compound, symmetry, functional, K0 [GPa]
CaMgTe2, "R-3m, No. 166", r2SCAN+rVV10, 46
FePd2V, "P4/mmm, No. 123", DFT-r2SCAN, 172
Pb2Pt, "I4/mcm, No. 140", DFT-r2SCAN, 83
LuScTe, P4/nmm, DFT-PBEsol, 76
strontium lutetium oxide, "Pnma, No. 62", DFT-r2SCAN, 136
MnNi5, "Cmmm, No. 65", MACE-MPA-0 (machine-learned potential), 184
AsCuLi2, "F-43m, No. 216", DFT-PBEsol, 69
AgCa, "Cmcm, No. 63", DFT-r2SCAN, 38
Ca3F2Nb4O12, "R-3m, No. 166", DFT-r2SCAN, 135
Ni2PtCu5, I4/mmm, DFT-r2SCAN, 191
Bi2NiO6, Pbcn, DFT-r2SCAN, 151
Mo5Si2V, "P-4m2, No. 115", DFT-r2SCAN, 257
AgAuO4Pd, "Imma, No. 74", DFT-r2SCAN, 123
ordered BeSn0.5Ge0.5P2, "I-4, No. 82", DFT-r2SCAN, 84
CuNY3, "Cmcm, No. 63", DFT-r2SCAN, 83
Hg2Mg4Pd, "R-3m, No. 166", BEEF-vdW, 47
C21H19P, "P1, No. 1", r2SCAN+rVV10, 12
IrPd5Sc6, "Cmmm, No. 65", DFT-r2SCAN, 129
CuO7P2Sr, "P21/c, No. 14", DFT-r2SCAN, 74
Ir2Nb3Pd, "P4/mmm, No. 123", DFT-r2SCAN, 244
C4H5PO4S, "P-1, No. 2", rVV10, 11
Nb2RuTe4, "C2/m, No. 12", DFT-r2SCAN, 89
La2ScTe6Y3, "C2/m, No. 12", r2SCAN+rVV10, 65
Ag4IrSc5, "P4/mmm, No. 123", DFT-r2SCAN, 100
Ca2MgRh4Ge3, P-4m2, DFT-r2SCAN, 118
Mo2Ni3Si Laves phase, -, DFT-r2SCAN, 261
CaCu4Y3, "R-3m, No. 166", DFT-r2SCAN, 66
half-Heusler BiPdSc, -, DFT-r2SCAN, 97
MnPtSO6, P-31c, r2SCAN+U, 156
BrHPaSe, "R3m, No. 160", r2SCAN+rVV10, 36
ordered CuGaSeTe0.5S0.5, "C2, No. 5", DFT-PBEsol, 70
K2Te5, "C2/m, No. 12", DFT-r2SCAN, 17